First-principles data

Pd₂AuBi in P4/mmm
functional: DFT (r2SCAN)
400–700 nm absorption cross section per volume of a sphere in water in the small-particle limit: 15 μm²/μm³
700–1350 nm absorption cross section per volume of a sphere in water in the small-particle limit: 4.6 μm²/μm³

ordered Hf₀.₂₅Ti₀.₇₅ in Pmmn
functional: DFT (r2SCAN)
400–700 nm absorption cross section per volume of a sphere in water in the small-particle limit: 12 μm²/μm³
700–1350 nm absorption cross section per volume of a sphere in water in the small-particle limit: 3.8 μm²/μm³

HoPtSn in P-62m
functional: DFT (r2SCAN)
400–700 nm absorption cross section per volume of a sphere in water in the small-particle limit: 13 μm²/μm³
700–1350 nm absorption cross section per volume of a sphere in water in the small-particle limit: 3.0 μm²/μm³

Pd₃Au₁₂Zn in P4/mmm
functional: DFT (r2SCAN)
400–700 nm absorption cross section per volume of a sphere in water in the small-particle limit: 24 μm²/μm³
700–1350 nm absorption cross section per volume of a sphere in water in the small-particle limit: 4.0 μm²/μm³

Y₃Mg₂Zr₂ in Cmmm
functional: DFT (r2SCAN)
400–700 nm absorption cross section per volume of a sphere in water in the small-particle limit: 17 μm²/μm³
700–1350 nm absorption cross section per volume of a sphere in water in the small-particle limit: 5.2 μm²/μm³

Pd₃Zn₃Al in R-3m
functional: DFT (r2SCAN)
400–700 nm absorption cross section per volume of a sphere in water in the small-particle limit: 35 μm²/μm³
700–1350 nm absorption cross section per volume of a sphere in water in the small-particle limit: 2.6 μm²/μm³

HfCrCo in Imma
functional: DFT (r2SCAN)
400–700 nm absorption cross section per volume of a sphere in water in the small-particle limit: 11 μm²/μm³
700–1350 nm absorption cross section per volume of a sphere in water in the small-particle limit: 4.0 μm²/μm³

YPdSn in Pnma
functional: DFT (r2SCAN)
400–700 nm absorption cross section per volume of a sphere in water in the small-particle limit: 18 μm²/μm³
700–1350 nm absorption cross section per volume of a sphere in water in the small-particle limit: 7.7 μm²/μm³

La₃Ni₉Si₂ in Immm
functional: DFT (r2SCAN)
400–700 nm absorption cross section per volume of a sphere in water in the small-particle limit: 17 μm²/μm³
700–1350 nm absorption cross section per volume of a sphere in water in the small-particle limit: 4.3 μm²/μm³

ZrAuZn₂ in Cmcm
functional: DFT (r2SCAN)
400–700 nm absorption cross section per volume of a sphere in water in the small-particle limit: 15 μm²/μm³
700–1350 nm absorption cross section per volume of a sphere in water in the small-particle limit: 5.1 μm²/μm³

RhPd₂Pt in P6₃/mmc
functional: DFT (r2SCAN)
400–700 nm absorption cross section per volume of a sphere in water in the small-particle limit: 11 μm²/μm³
700–1350 nm absorption cross section per volume of a sphere in water in the small-particle limit: 1.9 μm²/μm³

La3Mg3PtIn2 in P-62m
functional: DFT (r2SCAN)
400–700 nm absorption cross section per volume of a sphere in water in the small-particle limit: 22 μm²/μm³
700–1350 nm absorption cross section per volume of a sphere in water in the small-particle limit: 6.2 μm²/μm³

Ca₂Pd₃Sn₂ in C2/m
functional: DFT (r2SCAN)
400–700 nm absorption cross section per volume of a sphere in water in the small-particle limit: 23 μm²/μm³
700–1350 nm absorption cross section per volume of a sphere in water in the small-particle limit: 6.2 μm²/μm³

ScHfW₄ in F-43m
functional: DFT (r2SCAN)
400–700 nm absorption cross section per volume of a sphere in water in the small-particle limit: 10 μm²/μm³
700–1350 nm absorption cross section per volume of a sphere in water in the small-particle limit: 4.2 μm²/μm³

Zr₆CN₃ in R3
functional: DFT (r2SCAN)
400–700 nm absorption cross section per volume of a sphere in water in the small-particle limit: 16 μm²/μm³
700–1350 nm absorption cross section per volume of a sphere in water in the small-particle limit: 7.7 μm²/μm³

EuMgPb₂ in P4/mmm
functional: DFT (r2SCAN)
400–700 nm absorption cross section per volume of a sphere in water in the small-particle limit: 20 μm²/μm³
700–1350 nm absorption cross section per volume of a sphere in water in the small-particle limit: 3.5 μm²/μm³

CaYPt in Pnma
functional: DFT (r2SCAN)
400–700 nm absorption cross section per volume of a sphere in water in the small-particle limit: 28 μm²/μm³
700–1350 nm absorption cross section per volume of a sphere in water in the small-particle limit: 6.4 μm²/μm³

MgIn in P4/mmm
functional: DFT (r2SCAN)
400–700 nm absorption cross section per volume of a sphere in water in the small-particle limit: 5.5 μm²/μm³
700–1350 nm absorption cross section per volume of a sphere in water in the small-particle limit: 3.0 μm²/μm³

V₂FeB₂ in P4/mbm
functional: DFT (r2SCAN)
400–700 nm absorption cross section per volume of a sphere in water in the small-particle limit: 12 μm²/μm³
700–1350 nm absorption cross section per volume of a sphere in water in the small-particle limit: 4.1 μm²/μm³

Hf5Zr2Co2Pd in P4/mbm
functional: DFT (r2SCAN)
400–700 nm absorption cross section per volume of a sphere in water in the small-particle limit: 14 μm²/μm³
700–1350 nm absorption cross section per volume of a sphere in water in the small-particle limit: 6.0 μm²/μm³

MgHf₂N₃ in Pnma
functional: DFT (r2SCAN)
400–700 nm absorption cross section per volume of a sphere in water in the small-particle limit: 27 μm²/μm³
700–1350 nm absorption cross section per volume of a sphere in water in the small-particle limit: 14 μm²/μm³

Ca₃In₁₂Ga in P4/mmm
functional: DFT (r2SCAN)
400–700 nm absorption cross section per volume of a sphere in water in the small-particle limit: 7.9 μm²/μm³
700–1350 nm absorption cross section per volume of a sphere in water in the small-particle limit: 1.4 μm²/μm³

SrCaSi4 in I-4m2
functional: DFT (r2SCAN)
400–700 nm absorption cross section per volume of a sphere in water in the small-particle limit: 22 μm²/μm³
700–1350 nm absorption cross section per volume of a sphere in water in the small-particle limit: 5.1 μm²/μm³

Sc₂Mg₃Zr₂ in Cmmm
functional: DFT (r2SCAN)
400–700 nm absorption cross section per volume of a sphere in water in the small-particle limit: 13 μm²/μm³
700–1350 nm absorption cross section per volume of a sphere in water in the small-particle limit: 3.6 μm²/μm³